Computed values

Q: What does r2SCAN+rVV10 give for CeZr2GeO8 (space group I-42m)?
A: The computed band gap Eg is 2.1 eV.

Task: estimate the r2SCAN+U result for Li3 O10 V5 (space group P1̄).
Answer: computed band gap Eg 1.0 eV

Task: estimate the r2SCANh result for CuCd2GaTe4 (space group I-4).
Answer: computed band gap Eg 1.3 eV

Q: What does r2SCAN+D3(BJ) give for As1 Sc1 Ti2 (space group Cmcm) (using the ScZr₂As cell parameters)?
A: The computed band gap Eg is 0.0 eV.

Q: What does r2SCANh give for B1 Cu2 In1 Se4 (space group I4̄)?
A: The computed band gap Eg is 1.7 eV.

Q: What does HISS+SOC give for Co3 Cu1 Ta1 Ti1 (space group R3m)?
A: The computed band gap Eg is 0.0 eV.

Q: What does hybrid DFT (HSE06) give for WO2F2 (space group Cc)?
A: The computed band gap Eg is 3.9 eV.

Q: What does hybrid DFT (HSE06) give for a disordered solid solution of Ca₂Ga₁.₅Al₀.₅O₅ (space group Ima2)?
A: The computed band gap Eg is 4.4 eV.